DFT results

Task: estimate the DFT (PBE) result for Cs3TlTeS (space group P-1).
Answer: theoretical direct gap E$_{g}$^dir 1.64 eV